First-principles data

r²SCAN+rVV10 with HSE06 band edges predicts that F on Te's site in 3R-MoTe2 (R3m) (site 3a at 0 0 0.25) has a (+/0) donor level above the valence band of 0.78 eV, a (+/0) donor level below the conduction band of 0.46 eV, a (0/−) acceptor level above the valence band of 1.22 eV and a (0/−) acceptor level below the conduction band of 0.02 eV. r²SCAN+rVV10 with HSE06 band edges gives the H(i) defect in orthorhombic diantimony triselenide (Pnma) (remark: further charges may be stable; The perfect crystal gains by a distortion that a defect or a carrier set off in another calculation, so it is probably unstable at 0 K, and these numbers are for the undistorted form) a (+/−) transition level above the valence band of 0.78 eV and a (+/−) transition level below the conduction band of 0.11 eV. r²SCAN with HSE06 band edges gives interstitial H in Hf3SiO8 (I-42m) a (+/−) transition level above the valence band of 4.19 eV and a (+/−) transition level below the conduction band of 2.13 eV. HSE06 predicts that Se vacancy in Tl2GeSe3 (P-1) (site 2i at 0.24 0.78 0.08) (remark: further charges may be stable; From another starting structure this defect rearranged the whole cell, so a lower form exists, its energies are upper limits, and its levels may be wrong) has a (2+/0) transition level above the valence band of 0.18 eV and a (2+/0) transition level below the conduction band of 1.41 eV. HSE06 predicts that the V(Zn) defect in CdZn2S3 (Cc) (4a (0.0, 0.25, 0.5)) has a (2+/0) transition level above the valence band of 0.64 eV, a (2+/0) transition level below the conduction band of 2.18 eV, a (0/2−) transition level above the valence band of 1.09 eV and a (0/2−) transition level below the conduction band of 1.73 eV. DD-RSH-CAM predicts that the H(i) defect in Ag3TaS4 (P-43m) has a (+/−) transition level above the valence band of 2.13 eV and a (+/−) transition level below the conduction band of 1.59 eV. r²SCAN with HSE06 band edges gives the V(Ru) defect in RuSi4P4 (P1) a (0/−) acceptor level above the valence band of 1.34 eV, a (0/−) acceptor level below the conduction band of 0.90 eV, a (−/2−) double acceptor level above the valence band of 1.68 eV and a (−/2−) double acceptor level below the conduction band of 0.56 eV. HSE06 gives interstitial Bi in LuBiO3 (Pnma) (remark: further charges may be stable) a (5+/3+) transition level above the valence band of 0.44 eV, a (5+/3+) transition level below the conduction band of 3.52 eV, a (3+/+) transition level above the valence band of 1.74 eV and a (3+/+) transition level below the conduction band of 2.22 eV.